Formula	Space group	Case	Functional	Result
orthorhombic LiGaS2	-	hole transport	r2SCAN with spin–orbit coupling	Seebeck coefficient at 600 K (doping 1e+18 per cm³) 664 μV/K; Seebeck coefficient at 600 K (doping 1e+19 per cm³) 467 μV/K; Seebeck coefficient at 600 K (doping 1e+20 per cm³) 277 μV/K; Seebeck coefficient at 600 K (doping 1e+21 per cm³) 121 μV/K
monoclinic MgBe2S3	#9	electron carriers	HSE06 with spin–orbit coupling	Seebeck coefficient at 600 K (doping 1e+18 per cm³) -476 μV/K; Seebeck coefficient at 600 K (doping 1e+19 per cm³) -282 μV/K; Seebeck coefficient at 600 K (doping 1e+20 per cm³) -130 μV/K
tetragonal CoAsO4	#109	hole transport	r2SCAN+U with spin–orbit coupling	Seebeck coefficient at 600 K (doping 1e+18 per cm³) 834 μV/K; Seebeck coefficient at 600 K (doping 1e+19 per cm³) 635 μV/K; Seebeck coefficient at 600 K (doping 1e+20 per cm³) 438 μV/K; Seebeck coefficient at 600 K (doping 1e+21 per cm³) 248 μV/K
pyrochlore AgSbO3	-	electron carriers	HSE06 with spin–orbit coupling	Seebeck coefficient at 600 K (doping 1e+18 per cm³) -413 μV/K; Seebeck coefficient at 600 K (doping 1e+19 per cm³) -221 μV/K; Seebeck coefficient at 600 K (doping 1e+20 per cm³) -74 μV/K